Simulation summary

Formula; Symmetry; Theory; ΔH_f [eV per atom]
Dy2Mn12P7; P-6; r²SCAN; -0.77
Li4GaRhO6; C2; r²SCAN; -1.79
Ti5Sn3; P63/mcm, #193; r²SCAN; -0.39
Nb5Pt4Zn; P4/mmm, #123; r²SCAN; -0.59